Calculated properties

Rb$_2$KRuO$_4$ [C2] was studied in r²SCAN shifted to the HSE06 gap, where its theoretical onset above band gap equals 0.09 eV, its onset of direct absorption at 10 per μm equals 2.58 eV, its direct absorption at 589 nm equals 0.00 per μm and its efficiency of an ideal solar cell 0.5 μm thick by direct absorption equals 14.0 %.

Within HSE06+SOC, electrons in CuAuIn2Se4 [I-42m] is found to have a Seebeck coefficient at 600 K (doping 1e+18 per cm³) of -150 μV/K and a Seebeck coefficient at 600 K (doping 1e+19 per cm³) of -87 μV/K.